DFT (r2SCAN) gives Pd<sub>5</sub>Ca<sub>6</sub> [C2/m, #12] a unit cell volume of 544.5 Å³ and a number of formula units Z of 2. PET-OMat-S (machine-learned potential) gives ZrNa<sub>2</sub>SeO<sub>6</sub> [R-3, #148] a unit cell volume (hexagonal axes, 30 atoms) of 342.8 Å³. DFT (r2SCAN) gives spinel zinc cobaltite a conventional cell volume of 523.6 Å³, a number of atoms in the cell of 56 and a volume per atom of 9.350 Å³. r2SCAN+rVV10 predicts that In<sub>2</sub>Cd<sub>2</sub>Se<sub>5</sub> [Pm, #6] has a conventional cell volume of 502.9 Å³ and a number of atoms in the cell of 18. DFT (r2SCAN) gives ZnPd<sub>6</sub>La [P4/mmm, #123] a unit cell volume (8 atoms) of 133.0 Å³. DFT (r2SCAN) predicts that Ti<sub>2</sub>Cu<sub>2</sub>Eu<sub>2</sub>Ba<sub>2</sub>O<sub>11</sub> [P4/mmm, #123] has a unit cell volume (19 atoms) of 237.7 Å³. Stillinger-Weber (force field) predicts that Zn<sub>3</sub>S<sub>2</sub>Se [P31m, #157] has a volume of the conventional unit cell (Z = 2) of 252.0 Å³. PET-MAD-S 1.6 (machine-learned potential) predicts that InAlMg<sub>5</sub>Ca [C2/c, #15] has a volume of the conventional unit cell (Z = 4) of 761.8 Å³. PET-OMat-S (machine-learned potential) predicts that FeV2NbO8 [C2/m] (remark: not the ground state) has a unit-cell volume (Z = 2) of 263.0 Å³ and a volume per atom of 10.96 Å³. DFT (r2SCAN) gives NbMn4Mg [F-43m] a cell volume (24 atoms) of 404.1 Å³. DFT (LDA) gives hedyphane (Pb<sub>3</sub>Ca<sub>2</sub>As<sub>3</sub>O<sub>12</sub>Cl) a unit cell volume (Z = 2) of 610.2 Å³. EAM (force field) predicts that B2 AuTi has a conventional cell volume (2 atoms) of 36.14 Å³. hybrid DFT (HSE06) gives AuPd<sub>6</sub>Pt [Fm-3m, #225] a conventional cell volume (32 atoms) of 487.0 Å³. PET-OMat-S (machine-learned potential) gives BaCO<sub>3</sub> (barium carbonate) [R32, #155] a cell volume (hexagonal axes) of 264.6 Å³ and a number of formula units Z of 3. WC gives vacancy-ordered double perovskite potassium hexachlorotitanate [Fm-3m, #225] a unit cell volume of 927.7 Å³ and a number of formula units Z of 4. DFT (r2SCAN) predicts that BeCu<sub>2</sub> [Fm-3m, #225] has a conventional cell volume (108 atoms) of 1126 Å³.